Q: What does r2SCAN+rVV10 with HSE06 band edges give for monolayer GeS on MoSi2(110) (remark: the sheet didn't stay whole; this method failed a lab check: a barrier's change between two contacts, against spectra)?
A: The electron barrier is 0.949 eV and the hole barrier is 1.45 eV.

Task: estimate the r2SCAN+rVV10 result for a PrOCl(001)/PrSF(001) stack.
Answer: work of separation 0.962 J/m², shortest distance across 2.90 Å and interface dipole 0.0863 eV